DFT results

With r2SCAN meta-GGA, we obtain for a (021)-oriented surface of orthorhombic BaVN2 in Cmce (outermost layer Ba, subsurface N) an E_surf of 1.03 J m-2.
With r2SCAN meta-GGA, we obtain for a (11-20)-oriented surface of rhombohedral Ti4Mo2Fe7 in R-3m an E_surf of 2.65 J m-2.
With r2SCAN meta-GGA, we obtain for a (1-10)-oriented surface of triclinic Mn2Fe5 in P-1 an E_surf of 2.29 J m-2.
Calculations on a (100)-oriented surface of tetragonal HfO2 in P4_2/nmc (8.9-Å-thick slab) with PET-OMat-S+D3(BJ) (machine-learned potential) (remark: doubtful: the cell's symmetry or starting geometry may have kept it from a lower structure) yield an E_surf of 1.85 J m-2.
With r2SCAN+rVV10, we obtain for a (011)-oriented surface of orthorhombic Y2TeS2 in Immm an E_surf of 0.52 J m-2.
With r2SCAN+rVV10, we obtain for the (0001) surface of Mn3TeS8 in R-3m (ending in 4 S over Mn3Te) an E_surf of 0.17 J m-2.
Calculations on the (01-12) surface of Mg3GeN3 in R-3 with r2SCAN meta-GGA yield an E_surf of 1.13 J m-2.
With r2SCAN meta-GGA, we obtain for a (310)-oriented surface of cubic ScCuAl2 in Fm-3m an E_surf of 0.80 J m-2.
With r2SCAN+U, we obtain for a (001)-oriented surface of monoclinic NiV2O6 in C2/m an E_surf of 0.48 J m-2.
With r2SCAN meta-GGA, we obtain for a (103)-oriented surface of tetragonal Cd3BeSe4 in I-42m an E_surf of 0.54 J m-2.
With r2SCAN meta-GGA, we obtain for a (331)-oriented surface of cubic HfNi7 in Fm-3m an E_surf of 2.25 J m-2.
With r2SCAN meta-GGA, we obtain for a (0001)-oriented surface of hexagonal HoHSe in P-6m2 (outermost layer a half-occupied layer of Se, subsurface HoH) an E_surf of 1.28 J m-2.